rhombohedral TeSe2O6 (R3) | r²SCAN+rVV10 | EFG tensor eigenvalue V_zz for Te: 1.05 ×10²¹ V/m² | quadrupole asymmetry parameter for tellurium: 0.00